First-principles data

According to HSE06 + SOC, electron carriers in orthorhombic MgSiN$_{2}$ in Pna2$_{1}$, no. 33 has a maximum power factor divided by relaxation time at 300 K of 2.5 ×10¹⁰ W/(m K² s), a maximum power factor divided by relaxation time at 600 K of 6.8 ×10¹⁰ W/(m K² s) and a maximum power factor divided by relaxation time at 900 K of 12 ×10¹⁰ W/(m K² s).